First-principles data

Task: estimate the r²SCAN result for NbW<sub>2</sub>MoB<sub>4</sub> [Amm2].
Answer: elastic constant (C11) 578 GPa, elastic constant (C12) 204 GPa, elastic constant (C13) 217 GPa, elastic constant (C22) 554 GPa, elastic constant (C23) 212 GPa and elastic constant (C33) 552 GPa

Task: estimate the r²SCAN result for Sr<sub>2</sub>ScInS<sub>5</sub> [Cmc2<sub>1</sub>].
Answer: elastic constant (C11) 112 GPa, elastic constant (C12) 23.7 GPa, elastic constant (C13) 28.7 GPa, elastic constant (C22) 64.2 GPa, elastic constant (C23) 34.5 GPa and elastic constant (C33) 69.0 GPa